DFT results

- Bi₂FeCrO₆ (R3), calculated at 300 K: r²SCAN+U cubic anharmonicity of the forces at classical thermal amplitudes as a percentage of the harmonic term 15, percent 4-phonon contribution to τ⁻¹ of heat-carrying phonons 12, percentage of lattice thermal conductivity from wave-like tunnelling 14
- Ca₂YSbO₆ (Pc), calculated at 300 K: DFT-r2SCAN cubic anharmonicity of the forces at classical thermal amplitudes as a percentage of the harmonic term 14, percent 4-phonon contribution to τ⁻¹ of heat-carrying phonons 27, percentage of lattice thermal conductivity from wave-like tunnelling 44